monoclinic SbTeSe (0 0 1) (space group C2/m) (terminated by a half-occupied layer of Sb, with Se beneath and, on the other side, terminated by a half-occupied layer of Sb, with Te beneath) was studied in r2SCAN+rVV10, where its average surface formation energy equals 0.44 J m-2 and its average tensile surface stress (τ<sub>11</sub> + τ<sub>22</sub>)/2 equals 0.6 N/m.